{"formula": "ScTiSn", "sg": "P4/nmm", "xc": "r2SCAN", "conventional cell volume [Å³]": 129.7, "number of atoms in the cell": 6, "volume per atom [Å³]": 21.62}
{"formula": "KGaSiS4", "sg": "I-4", "xc": "MACE-MPA-0 (machine-learned potential)", "unit cell volume [Å³]": 358.9, "number of formula units Z": 2, "volume per atom [Å³]": 25.64}
{"formula": "CdCu2SiS2Se2", "sg": "C2", "xc": "HSE06", "unit-cell volume [Å³]": 336.1, "number of atoms in the cell": 16, "volume per atom [Å³]": 21.01}
{"formula": "PdRbCsGe2", "sg": "P-1", "xc": "PBEsol", "unit-cell volume [Å³]": 311.1, "number of atoms in the cell": 10}
{"formula": "Ga4N", "sg": "Pm-3m", "xc": "r2SCAN", "unit cell volume [Å³]": 79.21, "number of formula units Z": 1}
{"formula": "NiCr3Ta2", "sg": "R-3m", "xc": "PET-OMat-S (machine-learned potential)", "conventional cell volume (hexagonal axes) [Å³]": 244.0, "number of atoms in the cell": 18}
{"formula": "Zn2STe", "sg": "I-42d", "xc": "CHGNet 0.3.0 (machine-learned potential)", "unit cell volume [Å³]": 401.2, "number of formula units Z": 4}
{"formula": "HfZr3Ti4As4", "sg": "Amm2", "xc": "r2SCAN", "conventional cell volume [Å³]": 421.9, "number of formula units Z": 2}
{"formula": "Ca4SiGeO8", "sg": "Cmmm", "xc": "rigid-ion Morse (force field)", "conventional cell volume [Å³]": 317.9, "number of formula units Z": 2}
{"formula": "ordered Hg0.8Cd0.2Se", "sg": "I-4m2", "xc": "HSEsol", "cell volume [Å³]": 565.6, "number of atoms in the cell": 20}
{"formula": "Ga6ScAlN8", "sg": "C2/m", "xc": "PBEsol", "volume of the unit cell (32 atoms) [Å³]": 304.6}
{"formula": "TiFeO3", "sg": "P-1", "xc": "r²SCAN+U", "cell volume V (Z = 2) [Å³]": 106.2}
{"formula": "GaIn4N2Sb3", "sg": "R3m", "xc": "LDA", "unit-cell volume (hexagonal axes) [Å³]": 729.4, "number of atoms in the cell": 30}
{"formula": "BiTbI6", "sg": "C2", "xc": "r²SCAN+rVV10", "conventional cell volume [Å³]": 688.5, "number of atoms in the cell": 16}
{"formula": "CaSb4", "sg": "P21/c", "xc": "r2SCAN", "cell volume (Z = 2) [Å³]": 366.1}
{"formula": "coesite (SiO2)", "xc": "PET-OMat-S (machine-learned potential)", "cell volume (48 atoms) [Å³]": 569.7}
{"formula": "WNbTaC3", "sg": "P3m1", "xc": "PET-OMAD-S (machine-learned potential)", "unit-cell volume [Å³]": 64.44, "number of formula units Z": 1}
{"formula": "Ba4LiZn", "sg": "P4/mmm", "xc": "r2SCAN", "unit-cell volume [Å³]": 282.5, "number of formula units Z": 1}
{"formula": "AlCdSbSe", "sg": "R3m", "xc": "r²SCAN+rVV10", "unit cell volume (hexagonal axes) [Å³]": 343.6, "number of formula units Z": 3}
{"formula": "NbO2F", "sg": "Amm2", "xc": "r²SCAN+rVV10", "conventional cell volume [Å³]": 122.7, "number of atoms in the cell": 8}
{"formula": "InNi6CaN2", "sg": "Fm-3m", "xc": "r2SCAN", "unit cell volume (40 atoms) [Å³]": 463.2}
{"formula": "GaMn2Si", "sg": "P4/mmm", "xc": "r2SCAN", "volume of the unit cell [Å³]": 51.84, "number of formula units Z": 1, "volume per atom [Å³]": 12.96}
{"formula": "AsSbSeTe2", "sg": "R3m", "xc": "LDA", "volume of the unit cell (hexagonal axes, Z = 3) [Å³]": 410.6}
{"formula": "In4P2AsSb", "sg": "P3m1", "xc": "r2SCAN", "conventional cell volume [Å³]": 229.4, "number of atoms in the cell": 8, "volume per atom [Å³]": 28.67}